tetragonal MgNiAs (No. 129)
functional: r²SCAN
phonon-limited resistivity at 300 K: 33.9 μΩ cm

cubic Au (No. 225), -1% biaxial strain in the (001) plane
functional: GGA-PBEsol
phonon-limited resistivity at 300 K: 2.4 μΩ cm
experiment: unstrained Au (fcc, Fm-3m): resistivity 2.3 μΩ cm (293 K)

NbTiCN (P3m1)
functional: r²SCAN
phonon-limited resistivity at 300 K: 89.2 μΩ cm

BaPd2Ge (Pmmn)
functional: GGA-PBEsol
phonon-limited resistivity at 300 K: 23.6 μΩ cm

NbW2 (I4/mmm)
functional: r²SCAN
phonon-limited resistivity at 300 K: 3.7 μΩ cm

hexagonal Mg3N (No. 182)
functional: GGA-PBEsol
phonon-limited resistivity at 300 K: 61.6 μΩ cm

L12 ScAl3 (No. 221), +0.8% biaxial strain in the (111) plane
functional: GGA-PBEsol
phonon-limited resistivity at 300 K: 6.8 μΩ cm

body-centered cubic Ta
functional: r²SCAN
phonon-limited resistivity at 300 K: 14.3 μΩ cm
experiment: resistivity 12.4 μΩ cm (bcc, 291 K)

hexagonal HfNb3N4 (No. 187)
functional: GGA-PBEsol
phonon-limited resistivity at 300 K: 24.3 μΩ cm

C15 HfZn2 (Fd-3m), +0.8% biaxial strain in the (001) plane
functional: GGA-PBEsol
phonon-limited resistivity at 300 K: 71.1 μΩ cm

Ni3CdBiS2 (R-3m)
functional: GGA-PBEsol
phonon-limited resistivity at 300 K: 25.0 μΩ cm

cubic Laves phase ZrMo2
functional: r²SCAN
phonon-limited resistivity at 300 K: 13.0 μΩ cm